Simulation summary

According to r²SCAN, Sc₂AgAl [Fm3̄m] has a stiffness matrix element C11 of 113 GPa, a stiffness matrix element C12 of 71.3 GPa and a stiffness matrix element C44 of 64.9 GPa.
According to r²SCAN, Sc₅Ru₄Zn [P4/mmm] has a stiffness matrix element C11 of 235 GPa, a stiffness matrix element C12 of 82.4 GPa, a stiffness matrix element C13 of 83.2 GPa, a stiffness matrix element C33 of 181 GPa, a stiffness matrix element C44 of 44.6 GPa and a stiffness matrix element C66 of 48.0 GPa.
At the r²SCAN level, Cu₂PdO₄ [P1̄] shows a stiffness matrix element C44 of 87.9 GPa, a stiffness matrix element C55 of 46.1 GPa, a stiffness matrix element C66 of 68.8 GPa, a stiffness matrix element C14 of -1.8 GPa, a stiffness matrix element C15 of 3.3 GPa and a stiffness matrix element C16 of -2.2 GPa.
At the r²SCAN level, Ni₅Al [Cmmm] shows a stiffness matrix element C44 of 146 GPa, a stiffness matrix element C55 of 147 GPa and a stiffness matrix element C66 of 142 GPa.